monoclinic ordered In1.75Ga0.25O3 [C2/c], Mg dopant on a Ga site
functional: r2SCAN with HSE06 band edges
zero-phonon energy for electron capture at a centre of charge 0: 1.79 eV
dFC (electron capture, initial charge state 0): 0.96 eV
⟨ħω⟩ (e⁻ capture, initial q = 0): 47 meV
lower bound to the Huang-Rhys S factor for electron capture at a centre in charge state 0: 20.3
classical electron capture barrier ΔEb (initial charge 0): 0.18 eV
Eem (radiative e⁻ capture, initial charge 0): 0.83 eV